{"compound": "cubic NiIrZrZn", "space_group": "F-43m, cubic", "system": "on the lattice of MgZrIrNi", "method": "DFT (PBEsol)", "remark": "doubtful", "net spin moment [Bohr magnetons per atom]": 0.00}
{"compound": "monoclinic UBiBa2Se6", "space_group": "P21/c, monoclinic", "method": "r²SCAN+rVV10", "net spin moment [Bohr magnetons per atom]": 0.00}